crystal	symmetry	method	result
cubic perovskite GeTiO3	-	PBEsol	unit cell volume (Z = 1) 56.61 Å³; volume per atom 11.32 Å³
Ra2Eu(BO3)2	C2/m, #12	r2SCAN	unit cell volume (22 atoms) 338.8 Å³; volume per atom 15.40 Å³
WReS2Se2	P3m1, #156	vdW-DF-C09	unit-cell volume (6 atoms) 111.5 Å³; volume per atom 18.58 Å³
CsBaAcCl6	P-6	PBE	conventional cell volume 281.4 Å³; number of atoms in the cell 9
SrH2S2	P-3m1	r2SCAN+rVV10	unit cell volume 108.0 Å³; number of formula units Z 1
Zn2SnGeO6	R3, #146	MACE-MPA-0+D3(BJ) (machine-learned potential)	unit cell volume (hexagonal axes) 318.5 Å³; number of formula units Z 3
MgCoZn12	C2/m	r2SCAN	conventional cell volume (Z = 2) 398.7 Å³
MoNiAu2	P4mm, #99	r2SCAN+rVV10	unit cell volume (Z = 1) 59.79 Å³; volume per atom 14.95 Å³
MgAu5	P-62m, #189	MACE-MPA-0 (machine-learned potential)	volume of the unit cell (Z = 1) 107.9 Å³
PbSi	Fm-3m, #225	PBE	volume of the unit cell (8 atoms) 201.6 Å³
Bi8HgGe7Se20	P3m1, #156	r2SCAN+rVV10	unit cell volume 934.6 Å³; number of atoms in the cell 36
Ba2GeSe4	P21/m, #11	PET-OMAD-S (machine-learned potential)	conventional cell volume 421.4 Å³; number of formula units Z 2
MgCr9Te10	P-3m1, #164	r2SCAN	conventional cell volume (20 atoms) 479.8 Å³
C2Si3	Imm2	r2SCAN	cell volume (20 atoms) 237.1 Å³; volume per atom 11.86 Å³
NiAs-type PtSn	P63/mmc	HSE06	conventional cell volume (Z = 2) 80.71 Å³
V6CrOs3Ru2	Immm, #71	r2SCAN	unit cell volume (Z = 2) 317.6 Å³; volume per atom 13.23 Å³